{"compound": "V0.25Al1.75O3", "space_group": "R-3c", "system": "random solid solution", "method": "r2SCAN+U", "E_f [eV per atom]": -3.3}
{"compound": "Y2CuGe2O8", "space_group": "Cm", "method": "r2SCAN+U", "E_f [eV per atom]": -2.6}